Computed values

formula & symmetry & functional & remark & result \\
\hline
YScN$_2$ & C2/m, No. 12 & MACE-MPA-0 (machine-learned potential) & - & unit cell volume (Z = 6) 317.1 Å³ \\
CuNiO2 & Cmcm & r2SCAN+U & - & unit cell volume (Z = 4) 155.0 Å³ \\
Al$_{6}$NiIrCo$_{4}$ & P4mm & DFT-r2SCAN & doubtful & cell volume V (12 atoms) 142.0 Å³; volume per atom 11.83 Å³ \\
Nd$_3$AgSiSe$_7$ & P6$_3$, No. 173 & r2SCAN+rVV10 & - & unit cell volume (Z = 2) 592.8 Å³; volume per atom 24.70 Å³ \\
InBiOTe & P4/nmm & PBE+D4 & - & unit cell volume (8 atoms) 192.7 Å³ \\
CeCoGe & P4/nmm & SevenNet-l3i5 (machine-learned potential) & - & unit cell volume 115.4 Å³; number of formula units Z 2; volume per atom 19.24 Å³ \\
Ba2SrO3 & Immm & DFT (LDA) & - & unit cell volume 227.3 Å³; number of atoms in the cell 12 \\
VSn & I4/mmm, No. 139 & DFT-PBEsol & - & volume of the unit cell (8 atoms) 148.9 Å³ \\
CaAg2Ga & R-3m & r2SCAN+SOC & - & unit cell volume (hexagonal axes) 261.6 Å³; number of atoms in the cell 12 \\
MgZrAuZn & F-43m, No. 216 & MS2 & - & volume of the conventional unit cell 285.5 Å³; number of atoms in the cell 16 \\
Cd2Hg2Zn4Se5S3 & Pm & PET-OMAD-S (machine-learned potential) & - & unit-cell volume (16 atoms) 384.1 Å³; volume per atom 24.01 Å³ \\
vanadium diboride & P6$_3$/mmc, No. 194 & SevenNet-0 (machine-learned potential) & - & unit cell volume (Z = 4) 102.6 Å³ \\
ordered Ga$_{0.2}$Al$_{0.8}$As$_{0.2}$Sb$_{0.8}$ & Imm2, No. 44 & DFT-r2SCAN & - & unit-cell volume 561.5 Å³; number of atoms in the cell 20; volume per atom 28.07 Å³ \\
Sn3SiO8 & Immm & revPBE & - & volume of the conventional unit cell (24 atoms) 285.1 Å³ \\
InAl$_4$BP$_6$ & Cm, No. 8 & rMS-RPBEl & - & unit cell volume 483.2 Å³; number of atoms in the cell 24 \\
B$_2$NP & Pmn2$_1$, No. 31 & HSEsol & - & unit cell volume 67.48 Å³; number of atoms in the cell 8 \\
rhombohedral bismuth iodide & R-3, No. 148 & PBE+D3(BJ) & - & unit cell volume (hexagonal axes, Z = 6) 1012 Å³ \\
Sr$_3$Ca$_3$GeO$_8$ & C2/m, No. 12 & vdW-DF3-opt2 & - & cell volume V (30 atoms) 461.1 Å³; volume per atom 15.37 Å³ \\
Ir4Ga3Zn & P4/mmm & DFT-r2SCAN & - & unit cell volume (Z = 1) 109.8 Å³ \\
SrCa$_2$CuF$_8$ & P-1, No. 2 & r2SCAN+U & - & conventional cell volume (12 atoms) 165.8 Å³; volume per atom 13.82 Å³ \\
Au4In7Pd & P-43m & DFT-r2SCAN & - & unit cell volume (12 atoms) 274.3 Å³ \\
Pb$_3$S$_2$I$_2$ & C2/m, No. 12 & rev-vdW-DF2 & - & unit cell volume (14 atoms) 479.3 Å³ \\
Sc$_2$InN$_3$ & P-3m1, No. 164 & MACE-MPA-0 (machine-learned potential) & - & volume of the conventional unit cell (6 atoms) 72.01 Å³ \\
Tl$_3$TaS$_4$ & I-43m, No. 217 & DFT-PBEsol & - & volume of the conventional unit cell 438.8 Å³; number of formula units Z 2 \\
cubic aluminium antimonide & - & r2SCANh & - & unit-cell volume 234.4 Å³; number of formula units Z 4; volume per atom 29.30 Å³ \\
Mg$_3$Au$_4$Sn & Im-3m, No. 229 & PET-OMat-S (machine-learned potential) & - & unit cell volume 304.1 Å³; number of formula units Z 2 \\
Pb$_3$Sn$_3$S$_5$Se & Cm, No. 8 & PET-OMat-S (machine-learned potential) & - & unit cell volume (24 atoms) 641.0 Å³ \\
Au4Al & I4/m & PET-OMAD-S (machine-learned potential) & - & cell volume 164.5 Å³; number of atoms in the cell 10 \\
Ti$_6$GaC$_4$ & Cmcm, No. 63 & DFT-r2SCAN & - & cell volume (Z = 4) 526.2 Å³ \\
AuAg$_3$ & R-3m, No. 166 & PET-OMat-S (machine-learned potential) & - & cell volume V (hexagonal axes, 12 atoms) 214.1 Å³ \\
CsBiBe$_2$Cl$_8$ & R-3, No. 148 & r2SCAN+rVV10 & - & conventional cell volume (hexagonal axes, 36 atoms) 921.2 Å³; volume per atom 25.59 Å³ \\
cubic dititanium carbide & - & GFN1-xTB (tight binding) & - & volume of the unit cell (Z = 16) 609.9 Å³ \\